r2SCAN shifted to the HSE06 gap predicts that monoclinic Ba₃Ca₂Ge₂N₆ (space group C2/c) has a refractive index at 589 nm (at 32° from c) of 2.40, a refractive index at 589 nm (along b) of 2.43 and a refractive index at 589 nm (at 21° from a) of 2.44.
r2SCAN gives monoclinic WSb₂O₆ (space group P2₁) an elastic constant (C44) of 32.3 GPa, an elastic constant (C55) of 34.0 GPa, an elastic constant (C66) of 31.3 GPa, an elastic constant (C15) of -1.5 GPa, an elastic constant (C25) of 6.6 GPa and an elastic constant (C35) of -5.8 GPa.
HSE06 predicts that monoclinic Cs₂RbCr₃Se₆ (space group Cm) has a bulk modulus of 46 GPa.
r2SCAN predicts that ErAsSe (space group Pnma) has a mean phonon frequency (Er) of 106 cm-1, a mean phonon frequency (As) of 146 cm-1 and a mean phonon frequency (Se) of 157 cm-1.
GW (G0W0@r2SCAN) gives cubic KCdF3 (space group Pm-3m) a calculated smallest direct gap of 8.258 eV and a median energy of the optical transitions of 17.53 eV.
r2SCAN gives rhombohedral Pd₃AuAs₈ (space group R3̄) an elastic constant (C11) of 187 GPa, an elastic constant (C12) of 75.3 GPa, an elastic constant (C13) of 88.1 GPa, an elastic constant (C33) of 179 GPa, an elastic constant (C44) of 73.6 GPa and an elastic constant (C14) of 21.4 GPa.
r2SCAN gives tetragonal SrAu₂GaSn (space group P4/nmm) an electrons per atom (filled shells, Sn 5s) of 1.6, a band centre from the Fermi level (filled shells, Sn 5s) of -7.26 eV, an electrons per atom (filled shells, Sn 5p) of 3.0 and a band centre from the Fermi level (filled shells, Sn 5p) of -3.17 eV.
r2SCAN+rVV10 gives C10H8I3N2Sb (space group P-1) an elastic constant (C44) of 3.4 GPa, an elastic constant (C55) of 4.3 GPa, an elastic constant (C66) of 24.9 GPa, an elastic constant (C14) of -1.3 GPa, an elastic constant (C15) of 1.5 GPa and an elastic constant (C16) of 10.6 GPa.
r2SCAN+rVV10 gives orthorhombic Bi₃InS₆ (space group Cmc2₁) a rms displacement along one axis at 298 K (Bi) of 0.143 Å, a rms displacement along one axis at 298 K (In) of 0.119 Å and a rms displacement along one axis at 298 K (S) of 0.112 Å.
HSE06 predicts that a rhombohedral FeNi₆(112̄0) slab (space group R3̄) (9.8 Å film) has a work function of 4.17 eV.
r2SCAN gives tetragonal MgAu₅In₂ (space group I4/mmm) a formation energy of -0.23 eV per atom.
r2SCAN gives cubic Ti₄P₃ (space group I4̄3d) a phonon energy below which half of the resistivity at 77 K lies of 21 meV.
HSE06 + SOC gives holes in SrTa2O6 (space group C2/m) a highest power factor over relaxation time (300 K) of 23 ×10¹⁰ W/(m K² s), a highest power factor over relaxation time (600 K) of 37 ×10¹⁰ W/(m K² s) and a highest power factor over relaxation time (900 K) of 39 ×10¹⁰ W/(m K² s).
r2SCAN+rVV10 gives monoclinic Ag₂CuSnSe₃S (space group Cm) a mean Bader charge (Ag) of 0.36 e, a mean Bader charge (Cu) of 0.51 e, a mean Bader charge (Sn) of 1.31 e, a mean Bader charge (Se) of -0.59 e and a mean Bader charge (S) of -0.78 e.
r2SCAN+rVV10 gives orthorhombic CsDyZnSe₃ (space group Cmcm) (at 300 K) a median speed (heat carriers along the best direction) of 1.3 km/s and a median lifetime (heat carriers along the best direction) of 10 ps.
r2SCAN gives cubic WReO₆ (space group Fm3̄m) a bulk modulus of 261 GPa.